formula & symmetry & case & functional & remark & formation enthalpy [eV/atom] & lab value \\
\hline
monoclinic NaAg₂GaF₆ & P2₁/c, no. 14 & - & r²SCAN0 & - & -2.39 & - \\
monoclinic Bi₄CdO₉ & P2/c, no. 13 & - & r²SCAN & - & -1.10 & - \\
tetragonal LiBe₂GaSe₄ & I4̄, no. 82 & - & r²SCAN & - & -0.97 & - \\
monoclinic Rb₃YPu₂Se₆ & C2/m, no. 12 & - & r²SCAN+rVV10 & - & -1.90 & - \\
open-framework Si (Si24) & - & - & r²SCAN & - & 0.11 & - \\
orthorhombic CrTi₂₃O₄₈ & Pmmm, no. 47 & - & r²SCAN+U & - & -3.24 & - \\
rhombohedral ScInO & R3̄m, no. 166 & - & SevenNet-0 (machine-learned potential) & doubtful: it relaxed to a cell whose proportions differ from the given one's by over 8% & -1.96 & - \\
rhombohedral Hg₂Cu₃S₃Te₂ & R3m, no. 160 & - & MACE-MPA-0 (machine-learned potential) & - & -0.08 & - \\
cubic CeIn₃ & Pm3̄m, no. 221 & - & r²SCAN & - & -0.54 & formation enthalpy -47.88 kcal/mol, or -0.5191 eV/atom (AuCu3 type, 298 K, DTA) \\
hexagonal Ca₆RhGa₂ & P6̄2m, no. 189 & - & r²SCAN & - & -0.37 & - \\
orthorhombic VCrCoIr & Pmmm, no. 47 & - & r²SCAN & - & -0.17 & - \\
triclinic Zr₂Mo₃O₁₀ & P1̄, no. 2 & - & r²SCAN & - & -2.71 & - \\
triclinic (NH₄)₂Nd₂(CO₃)(C₂O₄)₃·2H₂O & P1̄, no. 2 & - & r²SCAN+rVV10 & - & -1.44 & - \\
hexagonal Sc₄TaC₄Br & P6₃/mmc, no. 194 & - & r²SCAN & - & -0.93 & - \\
hexagonal CaRu₃B₂ & P6/mmm, no. 191 & - & r²SCAN & - & -0.29 & - \\
rhombohedral ordered NiGa₀.₇₅Al₀.₂₅ & R3, no. 146 & spin-unpolarized & r²SCAN & - & -0.46 & - \\
monoclinic Cu₂Ag₂Au₅ & C2/m, no. 12 & - & r²SCAN & - & -0.02 & - \\
tetragonal Ti₄TaC₅ & I4/m, no. 87 & - & HSE06 & - & -1.02 & - \\
rhombohedral Fe₈Al & R3̄, no. 148 & - & r²SCAN & - & -0.09 & - \\
tetragonal Zn₃Ga & I4/mmm, no. 139 & - & MS2 & - & 0.03 & - \\
rhombohedral TlNdSe₂ & R3̄m, no. 166 & - & r²SCAN+rVV10 & - & -1.58 & - \\
ZrTi2N3 & C2/m & - & MACE-MPA-0 (machine-learned potential) & - & -1.71 & - \\
orthorhombic SrSn₂O₅ & Pnma, no. 62 & - & r²SCAN+rVV10 & - & -2.30 & - \\
monoclinic CHLiO₂ & C2/c, no. 15 & - & r²SCAN+rVV10 & - & -1.42 & - \\